Calculated properties

| crystal | symmetry | theory | elastic stiffness constant C13 [GPa] | elastic stiffness constant C33 [GPa] | elastic stiffness constant C44 [GPa] | highest spin moment of any atom [Bohr magnetons] | Poisson's ratio (Hill) | longitudinal acoustic velocity (polycrystalline average) [km s⁻¹] |
|---|---|---|---|---|---|---|---|---|
| Al3MgEu | I-4m2 | DFT (PBEsol) | 33.19 | 118.0 | 47.10 | 6.806 | 0.213 | 5.244 |